Formula; Space group; Functional; Effective density of states for holes at T = 300 K [cm⁻³]; Splitting between the top valence band and the next same-spin band [eV]; Absolute energy difference between the majority- and minority-spin VBMs [eV]
RbZnPuTe3; Cmcm; r2SCAN+rVV10; 7.2e+18; 0.16; 0.67
C4H10CuN12; P21/c, no. 14; r2SCAN+rVV10; 2.8e+20; 0.00; 0.32
LaCmV2O8; I-4m2; r2SCAN; 3.8e+20; 0.00; 0.67
KSr2TiCl8; P2/m; r2SCAN+U+rVV10; 1.7e+20; 1.30; 1.37
Ni2Fe3Sb(PO4)6; R3, no. 146; r2SCAN+U; 1.9e+20; 0.10; 0.03
RbCeCr2O8; C2/m, no. 12; r2SCAN+U; 6.6e+20; 2.71; 2.74
Rb4Pr3NpS8; R-3m, no. 166; r2SCAN+rVV10; 1.2e+20; 0.00; 1.67
Li2Tl3NpS6; C2/m, no. 12; r2SCAN; 3.8e+19; 0.16; 0.01
SrLa2Co3O9; P-1; r2SCAN+U; 1.4e+19; 0.17; 0.39
TlBe2MoF8; R-3; r2SCAN+U; 6.8e+20; 0.13; 0.64
K3ScCr2S6; C2/m, no. 12; r2SCAN; 3e+20; 0.00; 0.12
Na3Np2TaN6; C2/m, no. 12; r2SCAN; 2.5e+20; 0.07; 1.19
K2TlTiBr6; P-1, no. 2; r2SCAN+U+rVV10; 1.3e+20; 0.57; 0.68
Li4CoPtO6; C2, no. 5; r2SCAN+U; 8.8e+19; 0.33; 0.02
CaV4O4(PO4)4; P-1, no. 2; r2SCAN+U; 8.4e+20; 0.05; 0.73
Rb2GaNpCl6; P-1, no. 2; r2SCAN+rVV10; 2.1e+20; 0.09; 1.41
C6H6N4NiS2; P212121, no. 19; r2SCAN+rVV10; 4.8e+20; 0.00; 0.10
Ac3NpO7; Cmcm, no. 63; r2SCAN; 1.3e+20; 0.08; 1.60
NiGeTaO6; P42nm, no. 102; r2SCAN+U; 1.7e+20; 0.13; 0.04
Ba4Cr2TaS9; P321; r2SCAN; 1.7e+20; 0.00; 1.36
CsVO(PO4); P212121, no. 19; r2SCAN+U; 1.7e+21; 0.00; 1.73
CsRb2CuCl5; Ibam, no. 72; r2SCAN+rVV10; 1.4e+20; 0.00; 0.17
LiPuOSe; P4/nmm, no. 129; r2SCAN; 5.5e+20; 0.00; 2.02
CsCr(AsO4)2; C2/m, no. 12; r2SCAN+U; 2.6e+20; 0.17; 0.20
ZnCrTi(PO4)3; R3c, no. 161; r2SCAN+U; 5e+20; 0.00; 0.75
MnInVF6; C2; r2SCAN+U; 1.9e+20; 0.14; 0.75
La3MnO6; Cmc21, no. 36; r2SCAN+U; 7.9e+20; 0.00; 1.10
TlCuMnCl6; C2, no. 5; r2SCAN+U+rVV10; 5e+19; 0.37; 0.22
CuC10N2H6Br6; P-1, no. 2; r2SCAN+rVV10; 7.6e+20; 0.50; 0.52
SrLaMnFeO6; Cm, no. 8; r2SCAN+U; 5.5e+19; 0.00; 0.44
Y2CoCrO6; P21/c, no. 14; r2SCAN+U; 2.6e+20; 0.00; 0.80
MnCrF5; C2/c, no. 15; r2SCAN+U; 1.4e+20; 0.33; 2.67